Simulation summary

Calculations on Mo3Al3Si2Ge (space group C2) with r2SCAN meta-GGA yield a cell volume V of 259.5 Å³, a number of atoms in the cell of 18 and a volume per atom of 14.42 Å³.
Calculations on Zn6S3Se2Te (space group #115) with Stillinger-Weber (force field) yield a unit-cell volume (12 atoms) of 270.1 Å³.
Calculations on ZnY2GeO6 (space group #148) with MS1 yield a unit-cell volume (hexagonal axes, Z = 3) of 339.4 Å³.
With DFT (PBEsol), we obtain for ZnAl2Se4 (space group #227) a volume of the conventional unit cell (Z = 8) of 1176 Å³ and a volume per atom of 21.00 Å³.
Calculations on RuRh2Pt (space group #119) with MS0 yield a unit-cell volume of 110.1 Å³, a number of atoms in the cell of 8 and a volume per atom of 13.76 Å³.
Calculations on ZnSiSb2 (space group #160) with PET-OMAD-S (machine-learned potential) yield a cell volume (hexagonal axes) of 327.0 Å³ and a number of formula units Z of 3.
Calculations on LiVOsGe (space group #216) with r2SCAN meta-GGA yield a unit cell volume of 209.0 Å³ and a number of atoms in the cell of 16.
Calculations on ordered Hf0.5Zr0.5O2 (space group #115) with HSE06 hybrid DFT yield a unit cell volume of 66.66 Å³ and a number of atoms in the cell of 6.